DFT results

We ran LDA on tetragonal KLiZnTe2 (space group I-4m2, no. 119) and found that its unit-cell volume is 258.9 Å³, its number of formula units Z is 2 and its volume per atom is 25.89 Å³.